{"compound": "Na2GeRuO6", "space_group": "C2/c", "method": "r2SCAN meta-GGA", "magnetic moment per formula unit [μB]": 0.00}